compound	symmetry	functional	result
Na3CeI6	C2, #5	r²SCAN+U	Ce spin moment magnitude (with SOC) 1.02 Bohr magnetons; net spin moment with SOC 0.99 μB per formula unit
Ta6Fe5Co	Immm, #71	DFT-r2SCAN	Ta spin moment magnitude (with SOC) 0.22 Bohr magnetons; Fe spin moment magnitude (with SOC) 1.61 Bohr magnetons; Co spin moment magnitude (with SOC) 1.54 Bohr magnetons; net spin moment with SOC 6.80 μB per formula unit
Sr4Ir6O19	I23, #197	DFT-r2SCAN	Ir spin moment magnitude (with SOC) 0.37 Bohr magnetons
Ca2ZnPtO6	P21/c, #14	DFT-r2SCAN	Pt spin moment magnitude (with SOC) 0.37 Bohr magnetons; O spin moment magnitude (with SOC) 0.12 Bohr magnetons; net spin moment with SOC 1.30 μB per formula unit